Nb2MnPd (P4/mmm) | PET-OMat-S (machine-learned potential) | volume of the conventional unit cell 62.65 Å³ | number of atoms in the cell 4